DFT results

1. ZnSb2Te in R3m: SevenNet-0+D3(BJ) (machine-learned potential) unit cell volume (hexagonal axes) 373.6 Å³, number of formula units Z 3
2. lead magnesium tin selenide Pb2MgSnSe4 in P2/m: PET-OMAD-S (machine-learned potential) unit cell volume 207.1 Å³, number of formula units Z 1, volume per atom 25.89 Å³
3. AuSCl in P21/c: r2SCAN+D4 unit cell volume 292.2 Å³, number of atoms in the cell 12
4. yttrium aluminum oxide YAl3O6 in R3: BLYP unit cell volume (hexagonal axes, 30 atoms) 305.9 Å³
5. CaCu2SiP in I4mm: HSE06 unit cell volume (10 atoms) 159.5 Å³
6. Pt-Cu-Ga compound Pt2CuGa in P4/mmm: LDA unit cell volume (4 atoms) 54.17 Å³
7. Ti2AlC MAX phase: PET-OMat-S (machine-learned potential) unit cell volume 112.0 Å³, number of atoms in the cell 8
8. Zr-Mg-Ga compound ZrMg2Ga in I4/mmm: PET-OMat-S (machine-learned potential) unit cell volume (Z = 2) 165.8 Å³
9. titanium gallium germanide Ti2GaGe3 in Amm2: PBEsol unit cell volume (12 atoms) 186.3 Å³
10. Sc-Cu compound Sc5Cu in C2/m: r2SCAN unit cell volume 268.6 Å³, number of atoms in the cell 12
11. HfZr5C6 in C2/m: PET-MAD-S 1.6 (machine-learned potential) unit cell volume 313.5 Å³, number of formula units Z 2
12. 2H-SnS2 in P-3m1: r2SCAN+rVV10 unit cell volume 69.01 Å³, number of formula units Z 1
13. GaAlSSe2 in Cc: PBEsol unit cell volume 470.5 Å³, number of formula units Z 4
14. scandium gallium fluoride ScGaF6 in R-3: LDA unit cell volume (hexagonal axes) 290.3 Å³, number of formula units Z 3, volume per atom 12.09 Å³
15. LBO (LiB3O5) in Pna21: revPBE (remark: it relaxed far from the starting structure) unit cell volume (36 atoms) 360.7 Å³
16. GaBr2I in C2/m: r2SCAN+D3(BJ) unit cell volume (16 atoms) 604.6 Å³, volume per atom 37.79 Å³
17. W-Cu-Al compound WCu3Al4 in Cmmm: HSE06 unit cell volume (Z = 2) 219.6 Å³
18. K-Sn compound KSn in I41/acd: r2SCAN unit cell volume (64 atoms) 2454 Å³, volume per atom 38.34 Å³
19. hafnium zirconium tin arsenide HfZrSn2As2 in P4mm: SevenNet-l3i5 (machine-learned potential) unit cell volume 126.4 Å³, number of formula units Z 1
20. Pb3P2As4Cl4 in P3m1: rev-vdW-DF2 unit cell volume 347.3 Å³, number of atoms in the cell 13
21. ordered AlTe0.25Se0.25S0.5 in P3m1: MACE-MPA-0+D3(BJ) (machine-learned potential) unit cell volume (8 atoms) 191.3 Å³, volume per atom 23.91 Å³
22. IrPSe in P213: HSE06+D3 unit cell volume (12 atoms) 188.8 Å³, volume per atom 15.73 Å³
23. FeCo5Ni12 in Cmmm: MEAM (force field) unit cell volume 397.2 Å³, number of formula units Z 2
24. Ba2CaB2S6 in C2/m: r2SCAN unit cell volume 531.6 Å³, number of atoms in the cell 22, volume per atom 24.16 Å³
25. potassium magnesium manganese fluoride K2MgMnF6 in P4/mmm: r2SCAN+U unit cell volume 137.4 Å³, number of atoms in the cell 10
26. MoSiAs in Pnma: LDA unit cell volume 176.9 Å³, number of formula units Z 4
27. Li3CeSb2 in P-3m1: r2SCAN unit cell volume (Z = 1) 137.0 Å³, volume per atom 22.84 Å³
28. strontium tin oxide Sr3Sn2O7 in Cmmm: PBEsol unit cell volume 345.3 Å³, number of atoms in the cell 24
29. lithium indium bismuth sulfide LiIn2BiS2 in I-4m2: GAM unit cell volume (12 atoms) 356.6 Å³, volume per atom 29.72 Å³
30. SiTe2Se2 in P21: r2SCAN+rVV10 unit cell volume (Z = 12) 1904 Å³
31. bismuth niobium oxide BiNbO4 in P3121: r2SCAN unit cell volume 370.6 Å³, number of formula units Z 3
32. NbSiC2 in P3m1: PBEsol unit cell volume (12 atoms) 145.6 Å³